Simulation summary

Calculations on tetragonal HfCo5Al4 (space group P4/mmm, tetragonal) with r2SCAN meta-GGA yield a theoretical band gap of 0.0 eV. Calculations on triclinic C10H20O7 (space group P-1, triclinic) with r²SCAN+rVV10 shifted to the HSE06 gap yield a refractive index at long wavelengths of 1.60, an electronic permittivity of 2.55, a refractive index at 589 nm of 1.61, a birefringence at long wavelengths of 0.033, a birefringence at 589 nm of 0.033 and a Abbe number of 78. With DFT (PBEsol), we obtain for trigonal CaAl2C2 (space group P-3m1, trigonal) a lowest optical phonon at the zone centre (negative if imaginary) of 200.8 cm⁻¹, a mean lattice thermal conductivity at 300 K of 27.05 W/(m K), a lattice thermal conductivity across the c axis at 300 K of 31.56 W/(m K), a lattice thermal conductivity along the c axis at 300 K of 18.05 W/(m K) and a mean lattice thermal conductivity at 300 K with a single isotope of each element of 27.79 W/(m K). Calculations on CsU2O4F5 (space group Cmcm) with r2SCAN meta-GGA yield a distance to the next valence band of 0.00 eV. Calculations on tetragonal Ca2Rh3IrSn4 (space group P-4m2, tetragonal) with r2SCAN meta-GGA yield an electrons per atom (filled shells, Rh 4d) of 8.6, a band centre from the Fermi level (filled shells, Rh 4d) of -2.45 eV, an electrons per atom (filled shells, Ir 5d) of 8.3, a band centre from the Fermi level (filled shells, Ir 5d) of -2.63 eV, an electrons per atom (filled shells, Sn 5s) of 1.4 and a band centre from the Fermi level (filled shells, Sn 5s) of -7.98 eV. Calculations on orthorhombic Eu3GaO (space group Imma, orthorhombic) with r2SCAN meta-GGA yield a largest atomic moment of 6.66 μB, a magnetisation of 0.00 T, a size of the spin polarisation at Fermi level of 0.00 % and a lead of parallel spins over the best other order of -21 meV per magnetic atom. Calculations on a 2D slab of monoclinic SnMoSe3Te (space group Pm, monoclinic) (1 monolayer) with r²SCAN+rVV10 yield a cleavage energy of 0.3 J/m2. With r²SCAN with spin–orbit coupling, we obtain for CoNi (space group Cm) a magnetic anisotropy constant of 0.80 MJ/m³, a magnetic anisotropy energy of 0.053 meV per magnetic atom, a magnetic anisotropy field of 1.4 T, a magnetic hardness parameter of 0.70, a bound on the energy product of 407 kJ/m³ and a spin magnetisation of 1.43 T. As measured, Co0.5Ni0.5 (alloy, Fm-3m) has a magnetic anisotropy constant of -0.0108 MJ/m³ (293 K, K1; composition in %). As measured, CoNi (Fm-3m) has a saturation moment per atom of 1.2 μB (extrapolated to 0 K and infinite field, magnetic induction). Calculations on tetragonal Sr2HfS4 (001) (space group I-42d, tetragonal) with r²SCAN+rVV10 (remark: perhaps lowered by a distortion) yield a surface energy of 0.5 J/m2. With r²SCAN+U+rVV10, we obtain for trigonal HgVSbCl6 (space group P312, trigonal) an electrons per atom (filled shells, Sb 5p) of 1.9, an electrons per atom (filled shells, Cl 3p) of 5.4 and a band centre from the valence band top (filled shells, Cl 3p) of -3.28 eV. Calculations on rhombohedral BaCd2(AsO4)2 (space group R-3, rhombohedral) with r2SCAN meta-GGA yield a formation energy of -1.8 eV/atom. Calculations on P4/mmm TiAlN2(001) [rock salt (100)] on R-3m GeSb2Te4(0001) with r²SCAN+rVV10 yield a shortest distance across of 2.93 Å. Calculations on Ho6CoBi2 (space group P-62m) with r²SCAN+rVV10 (remark: 4f moments left out) yield a log moment slope with log volume of 0.83 and a hydrostatic bulk modulus of 62.0 GPa. Calculations on Al on Si's site next to O on N's site in Si2N2O (space group Cmc21) with r2SCAN meta-GGA (remark: the host may rearrange around Al_Si–O_N(-2)) yield a metastable transition level above valence band (-1/-2) of 4.31 eV. With r2SCAN meta-GGA, we obtain for orthorhombic Y12Ni5Sn (space group Immm, orthorhombic) an interband ε2 (3 eV) of 12 and an interband ε2 (5 eV) of 5.5. With r2SCAN meta-GGA, we obtain for hexagonal Ba5Ga2Al3Sn (space group P-6m2, hexagonal) (remark: metallic, and in good metals electrons carry most of the heat) a bulk over shear modulus of 1.50, a longitudinal sound speed of 3.61 km/s, a transverse sound speed of 2.15 km/s, a mean sound speed of 2.38 km/s, a Debye temperature of 224 K and a minimum lattice thermal conductivity of 0.44 W/(m K). With r²SCAN+rVV10, we obtain for P-3m1 CaZn2P2(10-11) on Pnma Sb2Se3(100) a work of separation of 0.360 J/m², a shortest distance across of 2.54 Å and an interface dipole of -0.192 eV. With r²SCAN with HSE06 band edges, we obtain for a H_i center in triclinic Na2Ba2UO2S4 (space group P-1, triclinic) a zero phonon line (hole capture at charge 0) of 1.35 eV, a relaxation energy (hole capture at charge 0) of 0.53 eV, a mean phonon energy (hole capture at charge 0) of 57 meV, a lower bound on the Huang Rhys factor (hole capture at charge 0) of 9.2, a classical barrier to nonradiative capture (hole capture at charge 0) of 0.33 eV and an emission peak if radiative (hole capture at charge 0) of 0.83 eV. Calculations on Cu5Al (space group P-62m) with rev-vdW-DF2 (remark: doubtful: it includes the strain energy of another functional's geometry) yield a formation energy of -0.1 eV/atom. With HSE06 with spin–orbit coupling, we obtain for negative charge carriers (e⁻) in monoclinic P2S7 (space group P2_1/c, monoclinic) a Seebeck coefficient at 600 K (doping 1e+18 per cm³) of -676 μV/K, a Seebeck coefficient at 600 K (doping 1e+19 per cm³) of -478 μV/K, a Seebeck coefficient at 600 K (doping 1e+20 per cm³) of -280 μV/K and a Seebeck coefficient at 600 K (doping 1e+21 per cm³) of -95 μV/K. Calculations on orthorhombic ScZr2Bi (space group Cmcm, orthorhombic) with r2SCAN meta-GGA yield an elongation of the equilibrium shape of 1, a flatness of the equilibrium shape of 1.642, a share of the equilibrium shape on its main form of face of 42 %, a mean surface energy of the equilibrium shape of 1.09 J/m², a formation energy of a 5 nm particle of -0.228 eV per atom and a sphericity of the equilibrium shape of 0.88. Calculations on Pm-3m RuAl(100) on R-3m NaLuS2(10-14), fit 2 with r²SCAN+rVV10 (remark: this method failed a lab check: work of separation) yield a work of separation of 2.04 J/m². Calculations on orthorhombic ordered CdTe0.75Se0.25 (space group Pmm2, orthorhombic) with r²SCAN with spin–orbit coupling (remark: The undoped crystal's own electrons and holes change the coefficient by 10 μV/K or more up to 10¹⁸ per cm³ at 900 K, and the second set's often at heavier doping and lower temperature too. Those values hang on the gap, and on giving electrons and holes the same relaxation time. r2SCAN usually makes a gap too narrow. HSE06 gives these bands a gap of 1.16 eV) yield a undoped conductivity over relaxation time (600 K) of 0.0011 ×10¹⁸ per Ω m s and a undoped conductivity over relaxation time (900 K) of 0.028 ×10¹⁸ per Ω m s. Calculations on monoclinic Rb2GeOSeS (space group C2/m, monoclinic) with r²SCAN+rVV10 yield a volume of 29 Å³/atom. Calculations on monoclinic La4Cu2N (space group C2/m, monoclinic) with r2SCAN meta-GGA yield an elastic constant (C46) of -1.5 GPa. With DFT (PBEsol), we obtain for monoclinic ZnTiF6 (space group C2/m, monoclinic) (remark: without LO-TO splitting) a highest zone-center phonon of 659 cm-1. Calculations on monoclinic VFe4Ge (space group C2/m, monoclinic) with r2SCAN meta-GGA yield a theoretical band gap of 0.0 eV. Calculations on rhombohedral SbInPAs (space group R3m, rhombohedral) (P = 4 GPa) with DFT-LDA yield a theoretical band gap of 0.0 eV. Calculations on orthorhombic ordered LaIn1.5Ga0.5 (space group Pmm2, orthorhombic) with r2SCAN meta-GGA yield a states at the Fermi level per eV per atom of its element (La 5d) of 0.88, a states at the Fermi level per eV per atom of its element (La 4f) of 0.061, a states at the Fermi level per eV per atom of its element (In 5s) of 0.013, a states at the Fermi level per eV per atom of its element (In 5p) of 0.20, a states at the Fermi level per eV per atom of its element (Ga 4s) of 0.018 and a states at the Fermi level per eV per atom of its element (Ga 4p) of 0.21. Calculations on 193Ir Mössbauer spectroscopy of tetragonal ordered TaMnIrGa0.5Al0.5 (space group P-4m2, tetragonal) with r2SCAN meta-GGA yield an isomer shift against Ir metal (Ir) of 0.76 mm/s. Calculations on orthorhombic Mo2Ir3B5 (space group Imm2, orthorhombic) with r2SCAN meta-GGA yield a shear modulus of 190 GPa, a Young's modulus of 473 GPa, a Poisson ratio of 0.25, a density of 12.9 g/cm³, a hydrostatic bulk modulus of 309 GPa and a universal anisotropy index of 0.11. With r²SCAN+rVV10, we obtain for R-3m AgScO2(01-12) on Pnma Ca2GeO4(101) a work of separation of 1.13 J/m², a shortest distance across of 2.02 Å and an interface dipole of 1.07 eV.